Calculated properties

## film of LiBr(100) on Sr2NI(10-11)
r2SCAN+rVV10 results
W_sep: 0.237 J m⁻²
shortest interatomic distance across the interface: 2.71 Å
interface dipole barrier: -0.642 eV